Li2LuIn (space group Fm-3m) by GGA-PBE → unit-cell volume 310.8 Å³, number of formula units Z 4, volume per atom 19.42 Å³